Calculated properties

crystal & symmetry & functional & result \\
\hline
AlInO2Cl2 & Pmm2 & HSE06+D3 & unit cell volume 104.5 Å³; number of formula units Z 1 \\
rhombohedral Sc2AsTe & R-3m, rhombohedral & DFT-r2SCAN & unit cell volume (hexagonal axes) 275.2 Å³; number of atoms in the cell 12; volume per atom 22.93 Å³ \\
monoclinic ZrSnSSe3 & Cm, monoclinic & HSE06+D3(BJ) & unit cell volume (12 atoms) 286.8 Å³ \\
hexagonal Ti5C2N3 & P-6m2, hexagonal & LAK & unit cell volume 104.1 Å³; number of formula units Z 1 \\
tetragonal ordered Mg0.25Cd0.25Zn0.5Se & I-42m, tetragonal & MACE-MPA-0+D3(BJ) (machine-learned potential) & unit cell volume (16 atoms) 400.1 Å³ \\
triclinic TlZn3Be8Te12 & P1, triclinic & r2SCANh & unit cell volume (24 atoms) 605.3 Å³ \\
monoclinic AgPuRuO6 & C2/c, monoclinic & DFT-r2SCAN & unit cell volume (36 atoms) 478.8 Å³ \\
orthorhombic Hf6FeCo2N6 & Fmmm, orthorhombic & DFT-PBEsol & unit cell volume 681.0 Å³; number of atoms in the cell 60 \\